First-principles data

Fe2 Rb3 Se4 [Pnma]
functional: r2SCAN+rVV10
electron band mass: 7.90 m0

Cl3 Cu2 Fr1 [Cmcm]
functional: r2SCAN+rVV10
electron band mass: 0.39 m0

Br6 Mg1 Na1 Sc1 [P-31c]
functional: r2SCAN+rVV10
electron band mass: 11.00 m0

As1 Br2 Cl1 Sr3 [P4/mmm]
functional: HSE06
electron band mass: 0.41 m0

MgO [Pm-3m], at 8 GPa
functional: optB88-vdW
electron band mass: 0.27 m0

Cr2 Mg3 O8 [C222_1]
functional: r2SCAN+U
electron band mass: 16.00 m0

Ba1 F7 Ta1 [Pa-3]
functional: r2SCAN
electron band mass: 34.00 m0

ordered AlAs0.75Sb0.25 [R3m], +2% axial strain in the [0001] direction
functional: r2SCAN
electron band mass: 0.32 m0

β-magnesium molybdate
functional: PBEsol
electron band mass: 3.22 m0

Bi1 Cs1 O4 Rb2 [I-42m]
functional: HSE06
electron band mass: 0.58 m0

KIF6 [R-3]
functional: rMS-RPBEl
remark: doubtful: this method may have relaxed the cell to another structure than the given one
electron band mass: 4.49 m0

K2Hg3Br8 [C2/m]
functional: r2SCAN+rVV10
electron band mass: 0.54 m0

O10 P2 Pu1 Ra2 [C2/m]
functional: r2SCAN
electron band mass: 7.80 m0

Cl1 I2 Y2 [C2/m]
functional: r2SCAN+rVV10
electron band mass: 1.40 m0

sodium trichloromercurate [Pnma]
functional: r2SCAN+rVV10
electron band mass: 0.59 m0

CsRbSnTeS2 [C2/m]
functional: r2SCAN+rVV10
electron band mass: 0.79 m0

BaU2Te5 [I4/mcm]
functional: r2SCAN+rVV10
electron band mass: 4.60 m0

ScAlO3 [P21/m]
functional: LDA
electron band mass: 2.71 m0

RbZnSbCl6 [P312]
functional: r2SCAN+rVV10
electron band mass: 1.70 m0

Cd1 Mg2 S1 Te4 Zn2 [Cm]
functional: SG4
electron band mass: 0.13 m0

LiMgFeO3 [Imm2]
functional: r2SCAN
electron band mass: 3.25 m0

As2 O6 Pb1 [P-31m]
functional: r2SCAN
electron band mass: 0.39 m0

Tl2Mn(H2P2O7)2·2H2O [P-1]
functional: r2SCAN+U
electron band mass: 1.20 m0

At1 Cl2 I1 [P-1]
functional: HSE06+D3(BJ)
electron band mass: 0.86 m0